{"formula": "monoclinic PdRh2Te6", "sg": "C2/m", "xc": "r2SCAN", "cell volume [Å³]": 447.8, "number of formula units Z": 2}
{"formula": "Y2PtAg", "sg": "Pmc21", "xc": "r2SCAN", "cell volume V (8 atoms) [Å³]": 185.6}
{"formula": "monoclinic KNaTl2O2", "sg": "Cm", "xc": "LDA", "volume of the unit cell [Å³]": 240.6, "number of atoms in the cell": 12}
{"formula": "SnZnO2", "sg": "P4mm", "xc": "optB88-vdW", "unit cell volume [Å³]": 66.51, "number of atoms in the cell": 4}